DFT results

ZnAuO2 [R-3m, #166]
functional: DFT (r2SCAN)
ε2^inter(3 eV): 1.7
ε2^inter(5 eV): 7.0

ZrTa2Ga4 [I4/mmm]
functional: DFT (r2SCAN)
ε2^inter(3 eV): 18
ε2^inter(5 eV): 12

Hf2Ru5ZnB2 [P4/mbm]
functional: DFT (r2SCAN)
ε2^inter(0.5 eV): 59
ε2^inter(0.75 eV): 33
ε2^inter(1 eV): 30
ε2^inter(1.25 eV): 27
ε2^inter(1.5 eV): 21
ε2^inter(2 eV): 16

Mg4AgZn2 [R-3m, #166]
functional: DFT (r2SCAN)
ε2^inter(0.5 eV): 95
ε2^inter(0.75 eV): 47
ε2^inter(1 eV): 19
ε2^inter(1.25 eV): 13
ε2^inter(1.5 eV): 21
ε2^inter(2 eV): 27

Mg2Pt9Cu [P4/mmm, #123]
functional: DFT (r2SCAN)
ε2^inter(3 eV): 12
ε2^inter(5 eV): 4.4

TaV4W3 [Pmmm, #47]
functional: DFT (r2SCAN)
ε2^inter(3 eV): 20
ε2^inter(5 eV): 22

Pd7Cu2 [P-31m, #162]
functional: DFT (r2SCAN)
ε2^inter(0.5 eV): 78
ε2^inter(0.75 eV): 51
ε2^inter(1 eV): 37
ε2^inter(1.25 eV): 29
ε2^inter(1.5 eV): 25
ε2^inter(2 eV): 17

CaPd4Ag2 [I4/mmm]
functional: DFT (r2SCAN)
ε2^inter(0.5 eV): 52
ε2^inter(0.75 eV): 45
ε2^inter(1 eV): 31
ε2^inter(1.25 eV): 20
ε2^inter(1.5 eV): 15
ε2^inter(2 eV): 14